First-principles data

Formula, Symmetry, Functional, Remark, Total magnetic moment [μB per formula unit]
NaLiMnO3, Fdd2, PBE+U, another spin order may be lower, 3.0
LiMg2B4, Immm, DFT-r2SCAN, -, 0.00
Ba3SrTi4O12, I4mm, DFT-r2SCAN, -, 0.00
Hf3Mn2Au, P4/mmm, DFT-r2SCAN, -, 0.00
Rb4(O2)3, Fdd2, DFT-r2SCAN, -, 0.00
cesium metagermanate, Cmce, r²SCAN+rVV10, -, 0.00
Ga2Sb2Te5, P-3m1, r²SCAN+rVV10, -, 0.00
CsBaRhH6, F-43m, DFT-r2SCAN, -, 0.00
Ti3Ta4W12Ru4Os4Sn3, Cmmm, DFT-r2SCAN, -, 0.00
Fe2RuAl, F-43m, DFT-r2SCAN, -, 5.95
LaGa28Al3O48, P1, r²SCANh, -, 0.00
Ni2SiO4, Fd-3m, PBEsol+SOC, other calculations of this phase find no net moment, 3.99
technetium tetrachloride, Cmce, r²SCAN+rVV10, -, 0.00
Tb3TiBi5, Imm2, r²SCAN+rVV10, 4f moments left out; the magnetic order is undecided, 1.72
ScVSi, Pmmn, r²SCAN+rVV10, -, 0.00
In4Sn, P-421c, r²SCAN+rVV10, -, 0.00
Ti3W2N6, R-3m, DFT-r2SCAN, -, 0.00
La5Si3, I4/mcm, r²SCANh, -, 0.20
CdZn3Te4, I-42m, HSEsol, -, 0.00
Ta3B2As2, P-6m2, DFT-PBE, -, 0.00
SrGa4, I4/mmm, DFT-r2SCAN, -, 0.00
"europium(II,III) sulfide", I-43d, rVV10, -, 19.00
CsZn4SbP2, P4/mmm, DFT-r2SCAN, -, 0.00
Mn3Co3GaGe, P4mm, DFT-r2SCAN, another spin order may be lower, 12.67